Simulation summary

We ran DFT-PBEsol on TiNbGe (P3m1) and found that its cell volume V is 50.87 Å³, its number of atoms in the cell is 3 and its volume per atom is 16.96 Å³. We ran DFT-PBEsol on SrCu3InS4 (Ama2) and found that its cell volume V (36 atoms) is 705.1 Å³. When ordered Ga0.2Al0.8N (R3m) is calculated with DFT (LDA), the cell volume V (hexagonal axes) is 311.5 Å³ and the number of atoms in the cell is 30. We ran DFT-PBE on MgClF (Pnma) and found that its cell volume V is 224.3 Å³ and its number of atoms in the cell is 12. When TiP2S6 (Fdd2) is calculated with DFT-r2SCAN, the cell volume V (72 atoms) is 1897 Å³. When CoPd2NiGe4 (Pm) is calculated with DFT-PBE, the cell volume V (8 atoms) is 122.2 Å³. We ran DFT-r2SCAN on Sm3SbO7 (Cmcm) and found that its cell volume V (44 atoms) is 617.8 Å³. When RhOF (Pmmn) is calculated with r2SCAN+rVV10, the cell volume V is 68.22 Å³ and the number of atoms in the cell is 6. We ran DFT-r2SCAN on RbNaSiF6 (P312) and found that its cell volume V (9 atoms) is 147.5 Å³. When Lu2GaAlO6 (C2/m) is calculated with MACE-MPA-0 (machine-learned potential), the cell volume V is 223.9 Å³ and the number of formula units Z is 2. When AgZn3ScSe5 (C222_1) is calculated with r2SCAN+rVV10, the cell volume V (40 atoms) is 967.2 Å³. When HgMg4S5 (I-4) is calculated with PBEsol+D3, the cell volume V is 450.1 Å³ and the number of formula units Z is 2. We ran DFT-PBE on Ca3NP (Pm-3m) and found that its cell volume V is 105.5 Å³, its number of formula units Z is 1 and its volume per atom is 21.11 Å³. We ran HISS+SOC on NaNbSe2 (P-6m2) and found that its cell volume V (Z = 1) is 80.70 Å³ and its volume per atom is 20.17 Å³. We ran DFT-PBEsol on NiAgBi4 (P4/mmm) and found that its cell volume V (Z = 1) is 155.3 Å³. When Ti2S3 (P2_1/m) is calculated with r2SCAN+rVV10, the cell volume V is 176.1 Å³ and the number of formula units Z is 2. When LuNiC2 (Amm2) is calculated with BEEF-vdW, the cell volume V (Z = 2) is 94.00 Å³ and the volume per atom is 11.75 Å³. We ran DFT-PBEsol on Al3PAs2 (C2/m) and found that its cell volume V is 208.1 Å³ and its number of atoms in the cell is 12. We ran r2SCAN+rVV10 on TlPSe2S (P4_2/mnm) and found that its cell volume V (Z = 4) is 562.4 Å³ and its volume per atom is 28.12 Å³. We ran r2SCAN+SOC on Zn2Pb3S3Se2 (R-3m) and found that its cell volume V (hexagonal axes) is 693.4 Å³ and its number of formula units Z is 3. When Cu2ZnI2Cl2 (Cmm2) is calculated with DFT-HSE06, the cell volume V (14 atoms) is 384.8 Å³. When Mg8Pd2In3 (Cmmm) is calculated with DFT-r2SCAN, the cell volume V (Z = 2) is 572.3 Å³ and the volume per atom is 22.01 Å³. We ran DFT-r2SCAN on Li11Ba2Cd6 (R-3m) and found that its cell volume V (hexagonal axes, 57 atoms) is 1340 Å³. When CdHg2SeTe2 (I-4m2) is calculated with DFT-r2SCAN, the cell volume V is 400.8 Å³ and the number of formula units Z is 2. When BiO(IO3) (Pca2_1) is calculated with RPBE, the cell volume V is 419.8 Å³ and the number of atoms in the cell is 24. When Fe4ZnGa (C2/m) is calculated with MACE-MPA-0 (machine-learned potential), the cell volume V is 150.8 Å³ and the number of formula units Z is 2. When Cs2MnI2Br4 (I4/mmm) is calculated with r2SCAN+U+rVV10, the cell volume V (18 atoms) is 636.1 Å³. We ran DFT-PBEsol on CsSiS3 (P-1) and found that its cell volume V is 273.9 Å³ and its number of atoms in the cell is 10. When SnGe2SiO8 (P-4) is calculated with r2SCAN+D3(BJ)-ATM, the cell volume V is 197.0 Å³ and the number of formula units Z is 1. When CuSbS (Pmn21) is calculated with DFT-HSE06, the cell volume V (Z = 2) is 118.6 Å³. When ZrTi5N6 (C2/m) is calculated with PET-OMat-S (machine-learned potential), the cell volume V (24 atoms) is 241.9 Å³ and the volume per atom is 10.08 Å³. We ran DFT-PBEsol on CuBS2 (I-42d) and found that its cell volume V (Z = 4) is 220.1 Å³.